Simulation summary

We ran DFT-LDA on Cs2HfCl6 (space group Fm-3m) and found that its volume of the conventional unit cell (36 atoms) is 995.3 Å³ and its volume per atom is 27.65 Å³.

When Cu4Cs4Te3Se (space group Cm) is calculated with GGA-PBEsol, the unit cell volume is 940.1 Å³ and the number of atoms in the cell is 24.

When zinc-blende BeS is calculated with PET-OMAD-S (machine-learned potential), the cell volume V (Z = 4) is 113.3 Å³.

When Hg3Zn5S6Se2 (space group P3m1) is calculated with GGA-PBEsol, the volume of the unit cell is 354.9 Å³ and the number of atoms in the cell is 16.

We ran DFT-LDA on WZ GaAs and found that its conventional cell volume (Z = 2) is 89.25 Å³.

When SnC3O8 (space group P3m1) is calculated with r2SCAN meta-GGA, the unit-cell volume (Z = 1) is 200.1 Å³.

We ran r2SCAN+rVV10 on Th3PtTe2 (space group P4/mmm) and found that its unit-cell volume (Z = 1) is 161.2 Å³.

We ran MACE-MPA-0+D3(BJ) (machine-learned potential) on HgCdS2 (space group Ima2) and found that its cell volume is 822.7 Å³, its number of formula units Z is 8 and its volume per atom is 25.71 Å³.

We ran r2SCAN meta-GGA on Be2HgSrF8 (space group C2/m) and found that its cell volume (Z = 2) is 323.8 Å³.

We ran r2SCAN+U on KVO(PO4) (space group Pna21) and found that its cell volume (Z = 8) is 853.8 Å³.

We ran GGA-PBEsol on Ru3Cr (space group Pmmn) and found that its unit cell volume (8 atoms) is 102.9 Å³.

We ran GFN1-xTB (tight binding) on GeSi11 (space group C222) and found that its unit cell volume (Z = 2) is 407.1 Å³.

When GePb8C (space group R3m) is calculated with vdW-DF3-opt2, the volume of the unit cell (hexagonal axes, 30 atoms) is 1061 Å³.

When Fe4ThP12 (space group Im-3) is calculated with r2SCAN meta-GGA, the unit cell volume (34 atoms) is 471.2 Å³.

When TiY2CaP4 (space group P2/m) is calculated with r2SCAN meta-GGA, the volume of the unit cell is 168.5 Å³ and the number of atoms in the cell is 8.

We ran r2SCAN+rVV10 on CdSrGeSe4 (space group Ama2) and found that its unit cell volume is 773.6 Å³ and its number of atoms in the cell is 28.